Formula; Space group; System; Functional; Remark; Result
CdI2-type titanium ditelluride; -; 2D form, number of layers: 4; LDA; -; density of states within about 0.2 eV of the Fermi energy 0.470 states/eV per atom
NiLuC2; Amm2; -; optB88-vdW; -; "density of states within about 0.2 eV of the Fermi energy 0.276 states/eV per atom; average electron speed at the Fermi level 3.886 10⁵ m/s"
tetragonal yttrium dicarbide; -; uniaxial [001] strain of -2%; GGA-PBEsol; -; "density of states within about 0.2 eV of the Fermi energy 0.241 states/eV per atom; average electron speed at the Fermi level 9.774 10⁵ m/s; ħω_p (directional average) 7.149 eV; intraband plasma frequency ωp (E ∥ ab) 6.610 eV; intraband plasma energy for polarisation parallel to the c axis 8.120 eV; direction-averaged resistivity scaling figure of merit (ρ0λ) 10.14 10⁻¹⁶ Ω m²"
YInN2; P4/mmm; (110) surface, 9.6 Å film; GGA-PBE; doubtful; density of states within about 0.2 eV of the Fermi energy 0.060 states/eV per atom
VTiHfTe6; P3m1; -; PBE+D3(BJ); -; "density of states within about 0.2 eV of the Fermi energy 0.517 states/eV per atom; electron spin polarization in an energy window around EF 35.40 %; largest single-site spin moment (m_max) 1.269 μB"
Ru3Zr; Pm-3m; -; GGA-PBEsol; -; "density of states within about 0.2 eV of the Fermi energy 1.082 states/eV per atom; average electron speed at the Fermi level 4.661 10⁵ m/s; ħω_p (directional average) 7.441 eV; direction-averaged resistivity scaling figure of merit (ρ0λ) 5.339 10⁻¹⁶ Ω m²"
SnGeSb2; R3m; -; GGA-PBEsol; -; density of states within about 0.2 eV of the Fermi energy 0.360 states/eV per atom
α-tantalum hemicarbide; P-3m1; -; GGA-PBEsol; -; "density of states within about 0.2 eV of the Fermi energy 0.242 states/eV per atom; average electron speed at the Fermi level 4.075 10⁵ m/s; G_VRH 149.7 GPa; aggregate Young's modulus Y (VRH) 379.7 GPa; elastic tensor component C11 493.9 GPa; elastic tensor component C12 169.7 GPa"
W2Ge3; I4/mmm; -; r²SCAN; -; "density of states within about 0.2 eV of the Fermi energy 0.485 states/eV per atom; ħω_p (directional average) 4.889 eV; intraband plasma frequency ωp (E ∥ ab) 4.896 eV; intraband plasma energy for polarisation parallel to the c axis 4.875 eV; direction-averaged resistivity scaling figure of merit (ρ0λ) 13.24 10⁻¹⁶ Ω m²; basal-plane ρλ 12.17 10⁻¹⁶ Ω m²"
CrB-type CaSi; Cmcm; at 8 GPa; WC; -; "density of states within about 0.2 eV of the Fermi energy 0.452 states/eV per atom; ħω_p (directional average) 3.169 eV; direction-averaged resistivity scaling figure of merit (ρ0λ) 21.82 10⁻¹⁶ Ω m²"
Pd5PtMn2; P4/mmm; using the Mn2PtNi5 cell parameters; rSCAN; -; "density of states within about 0.2 eV of the Fermi energy 0.705 states/eV per atom; electron spin polarization in an energy window around EF -4.40 %; largest single-site spin moment (m_max) 3.777 μB"
ZrWAlC; P-6m2; -; GGA-PBE; -; density of states within about 0.2 eV of the Fermi energy 0.563 states/eV per atom